tetragonal Ag<sub>4</sub>O<sub>3</sub> (I4<sub>1</sub>/amd)
functional: r²SCAN
remark: the magnetic order is undecided
total spin moment: 0.00 μB/formula unit

MnCrF5 (C2/c)
functional: r2SCAN+U
total magnetic moment: 8.00 μB per formula unit

hexagonal MgCr<sub>2</sub>ZrTe<sub>5</sub> (P-6m2)
functional: r2SCAN+rVV10
remark: the magnetic order is undecided
net moment per formula unit: 0.00 μB

orthorhombic ZnCoTe<sub>2</sub> (Pmmm)
functional: PBE
magnetic moment: 0.00 μB per formula unit

Pb2ZrSe4 (Pbam)
functional: r2SCAN+rVV10
magnetic moment: 0.00 μB/formula unit

orthorhombic TiBH (Cmcm)
functional: r²SCAN
net moment m per formula unit: 0.00 μ_B

hexagonal MoVS<sub>4</sub> (P-6m2)
functional: HSEsol
total magnetic moment: 1.00 μB/formula unit

cubic FeCo (Pm-3m)
functional: r²SCAN
magnetic moment: 4.76 μB per formula unit